DFT results

At the r2SCAN+U level, a (010) slab of orthorhombic SrCo(AsO₄)(OH) (space group P2₁2₁2₁) (O termination above H and 2 O) shows a change in distance of the outermost O atoms from the slab midplane on relaxation of -0.16 Å.
At the HSE06 hybrid DFT level, monoclinic CuAlTeSe (space group Cc) shows a theoretical E_g (direct) of 2.17 eV, a theoretical fundamental gap including spin–orbit effects of 2.06 eV and a theoretical spin-orbit-corrected direct band-gap energy of 2.06 eV.
At the r2SCAN meta-GGA level, tetragonal La₂ScSnC (space group P4/mmm) shows a density of electronic states at ε_F of 0.64 per eV per atom.
At the r2SCAN meta-GGA level, the monoclinic La₃Co₂Zn₂ (100) surface (space group C2/m) (a half-occupied layer of La termination above a half-occupied layer of Co and Co) shows a WF of 2.9 eV.
At the r2SCAN meta-GGA level, Mn3Ni9Ga3Al (space group Pm-3m) shows an absolute value of the nuclear quadrupole coupling constant of gallium of 1.33 MHz, a highest-frequency Ga NQR line of 0.666 MHz and an aluminum electric field gradient (V_zz) of 0.00 ×10²¹ V/m².
According to r2SCAN meta-GGA, tetragonal CoRh₂Pt (space group P4/mmm) has a Co 3d PDOS at E_F (states/eV/Co atom) of 0.72, a Rh 4d PDOS at E_F (states/eV/Rh atom) of 0.87 and a Pt 5d PDOS at E_F (states/eV/Pt atom) of 0.49.
According to DFT (PBEsol), Fe3Ge (space group Pm-3m) (-0.8% biaxial strain in the (001) plane) has a wavenumber of the lowest-lying optical phonon at the Brillouin zone centre (negative if imaginary) of 173.4 cm^-1.
At the r2SCAN meta-GGA level, Y2Pd2In (space group C2/c) shows a L* of 79, an a* coordinate in CIELAB color space of 2, a CIE b* of 15 and a CIELAB chroma C* of 15.